DFT (r2SCAN) gives BaZn12 in I4/mmm an E_f of -0.1 eV atom⁻¹.
DFT (r2SCAN) predicts that spinel ZnIn2S4 (remark: without LO-TO splitting) has a maximum zone-center phonon frequency (no LO-TO splitting) of 357 cm⁻¹.
DFT (r2SCAN) predicts that Y2Sc2Ge2C in I4/mmm has a zz component of the Y electric-field-gradient tensor in its principal axis system of -9.23 ×10²¹ V/m², an Y quadrupolar asymmetry parameter ηQ of 0.00, a zz component of the Sc electric-field-gradient tensor in its principal axis system of -11.9 ×10²¹ V/m², a Sc quadrupolar asymmetry parameter ηQ of 0.01, a size of the Sc NMR quadrupolar coupling CQ of 63.5 MHz and a frequency of the uppermost Sc NQR line of 13.6 MHz.
DFT (r2SCAN) predicts that HfZrRhZn in P4mm has a N(EF) with SOC of 0.56 per eV per atom and a cohesive energy with SOC of 5.14 eV atom⁻¹.
r2SCAN+rVV10 predicts that Pd7Se4(110) on Cu2ZnGeSe4(101) has a minimum interfacial distance of 2.38 Å and an interfacial dipole shift of -0.0757 eV.
r2SCAN with HSE06 band edges gives the N_O defect in KTP-type RbTiO(PO4) (at (0.11, 0.81, 0.53) on Wyckoff site 4a, growth optimized to form this defect) a defect formation enthalpy with the Fermi energy at midgap of 2.25 eV.
MEAM (force field) predicts that MnFeCo2Ni4 in Pmm2 ((001) biaxial strain, ε = -3%) has an elastic strain energy of 17.98 meV atom⁻¹ and an average of the two in-plane principal stresses (tension taken as positive) of -8.931 GPa.
DFT (PBEsol) predicts that Li2AgAu in Fm-3m has a B0 of 61 GPa.
HSE06+D3 gives Ag2ZnSiTe4 in I-4 a calculated minimum direct band gap of 1.73 eV, a mass per unit volume of 5.98 g/cm³ and an energy relative to the most stable decomposition products of 5 meV atom⁻¹.
DFT (r2SCAN) gives Sc4ZnGa in P21/m an average QTAIM charge of Sc of 1.26 e, an average QTAIM charge of Zn of -2.53 e and an average QTAIM charge of Ga of -2.52 e.
r2SCAN shifted to the HSE06 gap predicts that K2NbOF5 in I4 has an ordinary refractive index at 589 nm of 1.48 and a refractive index n in the crystallographic c direction at λ = 589 nm of 1.59.
r2SCAN+rVV10 predicts that Fr3SbH2 in P-1 has a minimum antimony–hydrogen bond distance d_min of 1.74 Å and a minimum francium–hydrogen bond distance d_min of 3.13 Å.